Ga2Rh9W (space group #123) / r2SCAN meta-GGA / formation energy: -0.31 eV/atom
CaF2 (space group #225) / r²SCAN0 / formation energy: -4.33 eV/atom [experimental value: formation enthalpy -1220.2 kJ/mol (α, 298 K)]
BiSbS3(301) surface (space group #62) / r²SCAN+rVV10 / surface energy: 0.34 J/m2
BiMgVO5 (space group P21/c), Bi vacancy / r²SCAN with HSE06 band edges (remark: further charges may be stable) / zero phonon line (electron capture at charge -2): 2.52 eV / relaxation energy (electron capture at charge -2): 0.92 eV / mean phonon energy (electron capture at charge -2): 52 meV / lower bound on the Huang Rhys factor (electron capture at charge -2): 17.8 / classical barrier to nonradiative capture (electron capture at charge -2): 0.70 eV / emission peak if radiative (electron capture at charge -2): 1.60 eV
SrZrP2O8 (space group #2), Al-on-Zr substitution (Al_Zr), at the allowed chemical potentials that minimize its formation energy / r²SCAN with HSE06 band edges (remark: further charges may be stable) / formation energy with Fermi level in mid gap: 0.39 eV
AlCuTeSe (space group #24) / r2SCAN meta-GGA / electron mass (along c): 0.19 m_e / electron mass (along b): 0.19 m_e / electron mass (along a): 0.20 m_e
In2Pt2Y (space group #164) / r2SCAN meta-GGA / interband ε2 (3 eV): 14 / interband ε2 (5 eV): 8.1
Zn4RhIrSi2 (space group #187) / HSEsol / calculated band gap: 0.00 eV
La3Pd2Sn2 (space group Pbcm) / r2SCAN meta-GGA / volume: 26.6 Å³/atom
CdC4N2H4Cl2 (space group C2/m), Se on Cl's site / HSE06 hybrid DFT / transition level above valence band (+1/0): 1.59 eV / transition level below conduction band (+1/0): 2.26 eV / transition level above valence band (0/-1): 2.53 eV / transition level below conduction band (0/-1): 1.31 eV
Mn4TaZr (space group #160) / r2SCAN meta-GGA / field gradient Vzz (Zr): -1.95 ×10²¹ V/m² / field gradient's asymmetry (Zr): 0.00 / quadrupole coupling size (Zr): 8.31 MHz / highest NQR line (Zr): 2.49 MHz / field gradient Vzz (Ta): -4.77 ×10²¹ V/m² / field gradient's asymmetry (Ta): 0.00
Cd2SnAs4 (space group Pnma) / r²SCAN+rVV10 / mean on site force constant (Cd): 74 N/m / mean on site force constant (Sn): 164 N/m / mean on site force constant (As): 140 N/m
Tl3InSb2Te2Se4 (space group P2/m) / r2SCAN meta-GGA / electronic permittivity: 15.52 / lowest optical vibration: 16 cm⁻¹ / highest vibration at Γ, with the longitudinal shift: 233 cm⁻¹ / largest principal refractive index: 4.07 / mean Born charge of In: 3.39 e
BaMgInSn2 (space group I-4m2) / HSE06 hybrid DFT / lowest optical phonon at the zone centre (negative if imaginary): 42.04 cm⁻¹
BiGaKH (space group #156) / r2SCAN meta-GGA / bulk modulus: 25 GPa
Na4La3CeS8 (space group R-3m) / r²SCAN+rVV10 / distance to the next valence band of its spin: 1.98 eV / distance to the valence top of the other spin: 1.97 eV